{"compound": "monoclinic La2O4", "space_group": "C2/m", "method": "r2SCAN", "conventional cell volume [Å³]": 187.3, "number of formula units Z": 2, "volume per atom [Å³]": 15.61}
{"compound": "La6Ru6ZnCd2", "space_group": "Immm", "method": "PBEsol", "conventional cell volume (30 atoms) [Å³]": 651.9, "volume per atom [Å³]": 21.73}